At the r2SCAN with HSE06 band edges level, a substitutional aluminum impurity at the germanium site (Al_Ge) in clinoenstatite-type MgGeO₃ shows a ZPL energy for electron capture by the 0 charge state of 3.21 eV, a Franck-Condon shift d_FC for capture of an electron by a center of charge 0 of 1.19 eV, an avg. phonon energy (e⁻ capture at q = 0) of 67 meV, a Huang–Rhys factor (lower bound) for electron capture in the 0 charge state of 17.8 and an E_em (radiative e⁻ capture, initial charge 0) of 2.02 eV. At the r2SCAN meta-GGA level, Sr₇H₁₂At₂ (P6̄) shows a H 1s electron count per atom (filled states) of 1.7, an occupied H 1s band centre relative to the VBM of -1.29 eV, an At 6p electron count per atom (filled states) of 5.7 and an occupied At 6p band centre relative to the VBM of -2.09 eV. According to r2SCAN meta-GGA, Ca₂CuSn₃ (Pmm2) has a computed band gap of 0.00 eV. According to r2SCAN+U, RbMnHP₃O₁₀ (C2/c) has a saturation magnetization of 0.21 T.